| Compound | Space group | Theory | Absorption of a small sphere in water (400 to 700 nm) [μm²/μm³] | Absorption of a small sphere in water (700 to 1350 nm) [μm²/μm³] |
|---|---|---|---|---|
| Al₅PdCo₂Hf₂ | P4/mbm, No. 127 | DFT (r2SCAN) | 16 | 4.2 |